Simulation summary

According to r2SCAN+D3(BJ), a sheet of W2Se3S [Cm] (1 layer) has a cleaving energy of 0.44 J m-2.
According to DFT (LDA), a sheet of 3R-MoSe2 [R3m] (4 layers) has a cleaving energy of 0.23 J m-2.
At the PBE+D3(BJ) level, a sheet of rhombohedral InGaS₂ [R3m] (1 layer) shows a cleaving energy of 0.30 J m-2.
At the rev-vdW-DF2 level, a sheet of SnZnSSe [R3m] (3 layers) shows a cleaving energy of 0.31 J m-2.
At the PBE+D3(BJ) level, a sheet of monoclinic GaB₃N₃As [Cm] (2 layers) shows a cleaving energy of 0.46 J m-2.
According to PBE+D3(BJ), a sheet of trigonal WSeTe [P3̄m1] (2 layers) has a cleaving energy of 0.68 J m-2.
At the PBE+D3(BJ) level, a sheet of trigonal HfSTe [P3m1] (2 layers) shows a cleaving energy of 0.45 J m-2.
At the PBE+D3(BJ) level, a sheet of monoclinic MoReS₄ [Pm] (1 layer) shows a cleaving energy of 0.58 J m-2.
According to PBE+D3(BJ), a sheet of orthorhombic MoReS₃Se [Pmn2₁] (1 layer) has a cleaving energy of 0.60 J m-2.
According to DFT (LDA), a sheet of monoclinic LiBiCl₄ [C2/m] (1 layer) has a cleaving energy of 0.22 J m-2.
According to SevenNet-l3i5+D3(BJ) (machine-learned potential), a sheet of 1T-tin(IV) selenide [P3̄m1] (4 layers) has a cleaving energy of 0.34 J m-2.
At the PET-OMAD-S+D3(BJ) (machine-learned potential) level, a sheet of monoclinic Mo₂S₃Se [C2/m] (1 layer) shows a cleaving energy of 0.87 J m-2.